Simulation summary

Ti-Zn-Al compound Ti$_{3}$ZnAl (Cmcm, #63) by MS-PBEl → N(E) within ~0.2 eV of E$_{F}$ 0.942 states/eV per atom